First-principles data

We ran r2SCAN on monoclinic NiO₆Sr₂Te (space group P2₁/c) and found that its magnetic moment per formula unit is 0.00 μB.

When tetragonal Al₂Ga₇Li₂NaTi₈ (space group P4/nmm) is calculated with r2SCAN+rVV10, the magnetic moment per formula unit is 0.00 μB.

We ran PBE+U on Eu3CoTa2O9 (space group P-3m1) (remark: another spin order may be lower) and found that its magnetic moment per formula unit is 24.0 μB.

We ran HISS on cubic FeGaMnNi (space group F4̄3m) and found that its magnetic moment per formula unit is 7.27 μB.